Simulation summary

PBE0 predicts that monoclinic dibarium titanate has a unit-cell edge length a of 6.161 Å, a unit cell dimension b of 7.672 Å, a c of 11.864 Å and a unit-cell angle β of 117.40 degrees. r²SCAN gives Ni_P in wurtzite-derived Zn2PN3 (25% Ni) a unit-cell edge length a of 9.324 Å, a unit cell dimension b of 5.419 Å, a c of 5.044 Å, a ⟨dNN⟩ (dopant site, 4-fold coordination) of 1.819 Å and a change in cell volume per atom of 1.691 %. r²SCAN predicts that CsCl-type thallium monobromide has a unit-cell edge length a of 3.997 Å. When TlBr (Pm-3m) is measured, a = 3.97 Å (cubic). r²SCAN predicts that Sc_Ta in L12 TaIr3 in Pm-3m (1 in 8) has a unit-cell edge length a of 3.900 Å, a ⟨dNN⟩ (dopant site, 12-fold coordination) of 2.785 Å and a change in cell volume per atom of 0.136 %.